1. RbTmSnCl6 (space group P312, No. 149): r²SCAN+rVV10 density-of-states mass of conduction electrons 2.4 m0, conduction band effective density of states Nc at room temperature 9.2e+19 cm^-3, gap to the next-higher conduction band 0.32 eV, valence-band hole effective mass 7.7 m0, hole density-of-states effective mass 8.0 m0, hole effective density of states (Nv) at room temperature 5.7e+20 cm^-3
2. CsKLiBr3 (space group Cmcm, No. 63): r²SCAN+rVV10 density-of-states mass of conduction electrons 0.39 m0, conduction band effective density of states Nc at room temperature 6.1e+18 cm^-3, gap to the next-higher conduction band 0.87 eV, valence-band hole effective mass 3.7 m0, hole density-of-states effective mass 4.8 m0, hole effective density of states (Nv) at room temperature 2.6e+20 cm^-3
3. CdSiO3 (space group C2/c): DFT-r2SCAN density-of-states mass of conduction electrons 0.39 m0, conduction band effective density of states Nc at room temperature 6.1e+18 cm^-3, gap to the next-higher conduction band 2.50 eV, valence-band hole effective mass 3.8 m0, hole density-of-states effective mass 8.7 m0, hole effective density of states (Nv) at room temperature 6.5e+20 cm^-3
4. YNpGe2O8 (space group I-4m2): DFT-r2SCAN density-of-states mass of conduction electrons 3.9 m0, conduction band effective density of states Nc at room temperature 1.9e+20 cm^-3, separation between the lowest conduction band and the next one of the same spin 0.14 eV, separation between Ec↑ and Ec↓ 1.04 eV, valence-band hole effective mass 8.9 m0, hole density-of-states effective mass 8.8 m0
5. B2S3 (space group R-3c): r²SCAN+rVV10 density-of-states mass of conduction electrons 0.56 m0, conduction band effective density of states Nc at room temperature 1.1e+19 cm^-3, gap to the next-higher conduction band 0.69 eV, valence-band hole effective mass 0.81 m0, hole density-of-states effective mass 2.4 m0, hole effective density of states (Nv) at room temperature 9.5e+19 cm^-3
6. Rb4CeAc3O8 (space group R-3m): r²SCAN+U density-of-states mass of conduction electrons 0.42 m0, conduction band effective density of states Nc at room temperature 6.9e+18 cm^-3, separation between the lowest conduction band and the next one of the same spin 0.06 eV, separation between Ec↑ and Ec↓ 0.01 eV, hole density-of-states effective mass 15 m0, hole effective density of states (Nv) at room temperature 1.5e+21 cm^-3
7. Na2LaReN4 (space group Pmn2_1, No. 31): DFT-r2SCAN density-of-states mass of conduction electrons 7.7 m0, conduction band effective density of states Nc at room temperature 5.3e+20 cm^-3, gap to the next-higher conduction band 0.00 eV, valence-band hole effective mass 3.3 m0, hole density-of-states effective mass 6.2 m0, hole effective density of states (Nv) at room temperature 3.8e+20 cm^-3
8. Sr2CePaO6 (space group P2_1/c, No. 14): DFT-r2SCAN density-of-states mass of conduction electrons 14 m0, conduction band effective density of states Nc at room temperature 1.3e+21 cm^-3, separation between the lowest conduction band and the next one of the same spin 0.00 eV, separation between Ec↑ and Ec↓ 0.01 eV, hole density-of-states effective mass 29 m0, hole effective density of states (Nv) at room temperature 4e+21 cm^-3
9. AgSnO(AsO4) (space group C2/c, No. 15): DFT-r2SCAN density-of-states mass of conduction electrons 0.32 m0, conduction band effective density of states Nc at room temperature 4.6e+18 cm^-3, gap to the next-higher conduction band 2.72 eV, valence-band hole effective mass 4.0 m0, hole density-of-states effective mass 3.7 m0, hole effective density of states (Nv) at room temperature 1.8e+20 cm^-3
10. manganese(III) arsenate (space group Pnc2, No. 30): r²SCAN+U density-of-states mass of conduction electrons 6.8 m0, conduction band effective density of states Nc at room temperature 4.5e+20 cm^-3, separation between the lowest conduction band and the next one of the same spin 0.94 eV, valence-band hole effective mass 6.2 m0, hole density-of-states effective mass 4.4 m0, hole effective density of states (Nv) at room temperature 2.3e+20 cm^-3
11. LiTaTe3O12 (space group P1, No. 1): DFT-r2SCAN density-of-states mass of conduction electrons 0.77 m0, conduction band effective density of states Nc at room temperature 1.7e+19 cm^-3, gap to the next-higher conduction band 1.45 eV, valence-band hole effective mass 5.5 m0, hole density-of-states effective mass 9.9 m0, hole effective density of states (Nv) at room temperature 7.8e+20 cm^-3
12. BaCm2F8 (space group C2/m): DFT-r2SCAN density-of-states mass of conduction electrons 46 m0, conduction band effective density of states Nc at room temperature 7.8e+21 cm^-3, separation between the lowest conduction band and the next one of the same spin 0.00 eV, valence-band hole effective mass 29 m0, hole density-of-states effective mass 19 m0, hole effective density of states (Nv) at room temperature 2e+21 cm^-3